DFT results

r²SCAN gives Be1 N2 Si1 (P3m1) a ρ_calc of 3.209 g/cm3 and an avg. NN distance rNN of 1.718 Å. When Be1 N2 Si1 (wurtzite, P63mc) is measured, the density is 3.12 g/cm³ (pycnometric).
r²SCAN gives Sc2Zr2O7 (C2/m) a ρ_calc of 3.96 g/cm3, a signed distance to the hull of all other phases (positive above) of 178 meV atom⁻¹ and a cohesive energy of 7.19 eV atom⁻¹.
r²SCAN+rVV10 gives amorphous Ta21.3Si7.2Ga1.5O70 (remark: a learned potential made the glass) a density d of 6.10 g/cm3.
r²SCAN gives ZrNiCu glass (atomic ratio Zr:Ni:Cu = 73:14:13) (remark: a learned potential made the glass) a volumetric mass density of 6.935 g/cm3, a mean coordination number (MCN) of 12.253, an average bond length of 3.046 Å and a per-atom formation energy of -0.060 eV atom⁻¹.
optB86b-vdW predicts that Se3 Zr1 (P21/m) has a ρ_calc of 5.72 g/cm3 and a signed distance to the hull of all other phases (positive above) of -56 meV atom⁻¹.
r²SCAN predicts that K1 O3 Te1 (Fm-3m) has a ρ_calc of 5.26 g/cm3, a signed distance to the hull of all other phases (positive above) of 92 meV atom⁻¹ and a cohesive energy of 3.67 eV atom⁻¹.
GGA-PBEsol gives Co5 Fe2 (C2/m) a ρ_calc of 9.068 g/cm3, an avg. NN distance rNN of 2.448 Å, an a of 7.821 Å, a cell parameter along the b axis of 3.477 Å, a lattice parameter c of 5.527 Å and an angle between the a and c axes of the conventional cell of 98.05 °.
r²SCAN predicts that Fe9 Sn1 (C2/m) has a ρ_calc of 8.21 g/cm3, a signed distance to the hull of all other phases (positive above) of 25 meV atom⁻¹, a cohesive energy of 4.50 eV atom⁻¹ and a DOS at the Fermi level of 0.57 per eV per atom.
r²SCAN+D4 predicts that As2Te2Se (R-3m) has a ρ_calc of 5.99 g/cm3 and a signed distance to the hull of all other phases (positive above) of 5 meV atom⁻¹.
GGA-PBEsol gives rock-salt NpSb a ρ_calc of 10.41 g/cm3, an avg. NN distance rNN of 3.059 Å, an a of 6.117 Å and a Sb-site bond length averaged over the 6 nearest neighbours of 3.059 Å. When it is measured, a = 6.248 Å (NaCl type).
r²SCAN+rVV10 predicts that Ge1 Mo1 Se5 (P21/c) has a ρ_calc of 5.02 g/cm3, a signed distance to the hull of all other phases (positive above) of 24 meV atom⁻¹ and a cohesive energy of 3.80 eV atom⁻¹.
r²SCAN+rVV10 gives alpha-GeSe a ρ_calc of 5.32 g/cm3, a signed distance to the hull of all other phases (positive above) of 30 meV atom⁻¹ and a cohesive energy of 3.59 eV atom⁻¹. When it is measured, the density is 5.6 g/cm³ (orthorhombic, 298 K) and the cohesive energy is 642 kJ/mol, or 3.33 eV per atom (heats of formation).
r²SCAN gives Al2 C1 Ga1 (R-3m) a ρ_calc of 4.27 g/cm3, a cohesive energy of 4.46 eV atom⁻¹ and a DOS at the Fermi level of 0.221 per eV per atom.
r²SCAN+rVV10 predicts that Bi1 Ru1 Te1 (P21/c) has a ρ_calc of 10.37 g/cm3, a signed distance to the hull of all other phases (positive above) of -25 meV atom⁻¹ and a cohesive energy of 4.12 eV atom⁻¹.
r²SCAN+rVV10 predicts that amorphous Al21.5P9.9Si3.9O64.7 (remark: a learned potential made the glass) has a volumetric mass density of 2.668 g/cm3, an elastic modulus of 89.381 GPa, an average number of nearest neighbors per cation of 4.241, an average bond length of 1.702 Å and a per-atom formation energy of -2.934 eV atom⁻¹.
r²SCAN gives Be23 N22 Si5 (Pm) a ρ_calc of 2.95 g/cm3, a signed distance to the hull of all other phases (positive above) of 36 meV atom⁻¹ and a cohesive energy of 5.58 eV atom⁻¹.
r²SCAN predicts that As1 Ga1 O3 (Cm) (remark: elastically unstable) has a ρ_calc of 5.13 g/cm3.
r²SCAN gives C5 Cr1 Si3 Ti1 (P3m1) a ρ_calc of 3.653 g/cm3, an avg. NN distance rNN of 1.909 Å, an a of 3.139 Å, a lattice parameter c of 13.01 Å and a Cr-site bond length averaged over the 4 nearest neighbours of 1.948 Å.
r²SCAN predicts that Ag1 Al1 Cd1 Te3 (Cc) has a ρ_calc of 5.41 g/cm3, a signed distance to the hull of all other phases (positive above) of 19 meV atom⁻¹ and a cohesive energy of 2.85 eV atom⁻¹.
r²SCAN predicts that O10 Sn1 Ta2 Te1 (P1) has a ρ_calc of 7.68 g/cm3, a signed distance to the hull of all other phases (positive above) of 32 meV atom⁻¹ and a cohesive energy of 5.71 eV atom⁻¹.
r²SCAN gives Ga1 O2 Sr3 (Pmmn) a ρ_calc of 4.73 g/cm3, a signed distance to the hull of all other phases (positive above) of 60 meV atom⁻¹, a cohesive energy of 4.41 eV atom⁻¹ and a DOS at the Fermi level of 0.15 per eV per atom.
r²SCAN+rVV10 gives amorphous Si29.3Zn6O64.7 (remark: a learned potential made the glass; the cells have voids) a density d of 2.53 g/cm3.
GGA-PBEsol gives CsGaSi7Te12 (P1) a ρ_calc of 3.47 g/cm3 and a signed distance to the hull of all other phases (positive above) of 33 meV atom⁻¹.
r²SCAN+U predicts that TiSnO4 (P-421m) has a ρ_calc of 5.66 g/cm3 and a signed distance to the hull of all other phases (positive above) of 37 meV atom⁻¹.
r²SCANh gives Hg1 N32 Si16 Zn15 (P1) a ρ_calc of 5.22 g/cm3.
r²SCAN predicts that filled skutterudite CaOs4Sb12 has a ρ_calc of 9.11 g/cm3, a signed distance to the hull of all other phases (positive above) of 5 meV atom⁻¹, a cohesive energy of 3.97 eV atom⁻¹ and a DOS at the Fermi level of 0.98 per eV per atom.
r²SCAN+U predicts that Bi3 Mn4 O14 Y1 (R32) has a ρ_calc of 7.45 g/cm3.
r²SCAN gives Co3 Mn1 (I4/mmm) a ρ_calc of 8.36 g/cm3, a signed distance to the hull of all other phases (positive above) of 19 meV atom⁻¹, a cohesive energy of 4.46 eV atom⁻¹ and a DOS at the Fermi level of 0.75 per eV per atom.
r²SCAN predicts that FeAsP (P212121) has a ρ_calc of 6.51 g/cm3 and a cohesive energy of 3.90 eV atom⁻¹.
r²SCAN+rVV10 predicts that Be1 Te4 Zn3 (I-42m) has a ρ_calc of 5.57 g/cm3, a signed distance to the hull of all other phases (positive above) of 6 meV atom⁻¹ and a cohesive energy of 2.86 eV atom⁻¹.
r²SCAN+rVV10 predicts that Ag2 Ge1 Hg1 S4 (I-4) has a ρ_calc of 5.61 g/cm3, a signed distance to the hull of all other phases (positive above) of 5 meV atom⁻¹ and a cohesive energy of 3.21 eV atom⁻¹. When Ag2 Ge1 Hg1 S4 (orthorhombic) is measured, the density is 5.629 g/cm³ (X-ray density).
r²SCAN gives NiRu3P2 (Pmc21) (remark: elastically unstable) a ρ_calc of 9.31 g/cm3.